DFT results

r²SCAN run on SrGa2O4 (I-42d) finished: elastic tensor component C11 = 177 GPa, elastic tensor component C12 = 82.5 GPa, elastic tensor component C13 = 74.6 GPa, elastic tensor component C33 = 130 GPa, elastic tensor component C44 = 37.2 GPa, elastic tensor component C66 = 45.9 GPa